Calculated properties

| formula | symmetry | functional | result |
|---|---|---|---|
| trigonal Zr₂Se₃Br | P3̄m1, #164 | r²SCAN+rVV10 | calculated density 5.43 g cm⁻³; decomposition energy ΔEd (compound minus competing phases) 55 meV/atom; energy of cohesion 5.12 eV/atom; total density of states (TDOS) at EF 0.43 per eV per atom |
| tetragonal ThNi₂Ge₂ | I4/mmm, #139 | DFT (r2SCAN) | calculated density 9.81 g cm⁻³; decomposition energy ΔEd (compound minus competing phases) 21 meV/atom; energy of cohesion 5.32 eV/atom; total density of states (TDOS) at EF 0.50 per eV per atom |
| rhombohedral Ag₃ScCl₆ | R3̄, #148 | r²SCAN+rVV10 | calculated density 4.18 g cm⁻³; decomposition energy ΔEd (compound minus competing phases) 19 meV/atom; energy of cohesion 3.55 eV/atom |
| rhombohedral Li₂Ca₃Ge₂Te₆ | R3̄m, #166 | r²SCAN+rVV10 | calculated density 4.74 g cm⁻³; energy of cohesion 3.66 eV/atom |